Q: What does linear response in PBEsol, with spin-orbit coupling give for BaPb in Cmcm?
A: The electron-phonon coupling λ, with spin-orbit coupling is 0.23.